Computed values

We ran r²SCAN + spin-orbit coupling on C16H24Br2O8 [P-1, no. 2] and found that its bandgap (r2SCAN, SOC included) is 3.33 eV. We ran r²SCAN on Ba3Y2H2O5 [Imm2, no. 44] and found that its B/G is 2.01, its longitudinal wave velocity is 4.71 km s⁻¹, its S-wave velocity VS is 2.57 km s⁻¹, its mean acoustic wave velocity is 2.87 km s⁻¹, its θD is 323 K and its minimum lattice thermal conductivity is 0.78 W/m-K. We ran r²SCAN on a neutral Fe vacancy (site 1 of 2) in LuFe2 [P63/mmc] (36-atom cell) and found that its density of states within about 0.4 eV of the Fermi energy is 0.799 states/eV per atom, its spin polarisation in the vicinity of the Fermi level is -45.44 %, its total spin moment ms of the cell is 41.99 Bohr magnetons and its highest spin moment of any atom is 2.340 Bohr magnetons. When Ca2PdPt4Sb3 [P-4m2, no. 115] is calculated with r²SCAN, the interband contribution to ε2 at 3 eV is 8.5 and the interband contribution to ε2 at 5 eV is 6.6.